Calculated properties

Q: What does DFT-r2SCAN give for Cu$_{3}$Ag$_{2}$Ga$_{8}$ (P2/m, No. 10)?
A: The Fermi-level density of states is 0.30 per eV per atom.

Q: What does r²SCAN+rVV10 give for HfSe$_{2}$ (P-3m1, No. 164)?
A: The calculated E$_{g}$ (monolayer) is 0.94 eV, the calculated minimum direct band gap of the monolayer is 1.80 eV and the calculated single-layer band gap including spin-orbit interaction is 0.77 eV.

Task: estimate the DFT-PBEsol result for CsKCAs$_{2}$ (Cm, No. 8) (superlattice period 1 + 1) (remark: doubtful).
Answer: hole effective mass m$_{h}$* harmonically averaged over directions 1.064 m0

Task: estimate the DFT-r2SCAN result for Heusler MgPd$_{2}$In.
Answer: real relative permittivity (n² − k²) at 633 nm -8.2 and imaginary dielectric function ε$_{2}$(633 nm) 3.6

Task: estimate the DFT-r2SCAN result for Ca$_{3}$Cu (Pnma, No. 62).
Answer: Fermi-level density of states 0.87 per eV per atom

Q: What does DFT-r2SCAN give for BaSrMg$_{2}$O$_{8}$ (C2, No. 5) (superlattice period 1 + 1)?
A: The conduction-band effective mass is 1.53 m0.

Q: What does DD-RSH-CAM give for Bi on S's site in 2H-WS2 (P63/mmc)?
A: The ZPL energy for electron capture by the 0 charge state is 1.32 eV, the E$_{rel}$ (e⁻ capture at q = 0) is 0.08 eV and the spectral width of the emission at T = 300 K (e⁻ capture, initial q = 0) is 0.15 eV.

Q: What does DFT-r2SCAN give for ZrOSe (P213) (at 600 K)?
A: The frequency at 50% cumulative lattice thermal conductivity for 100 nm grains is 77 1/cm and the frequency at 90% cumulative lattice thermal conductivity for 100 nm grains is 163 1/cm.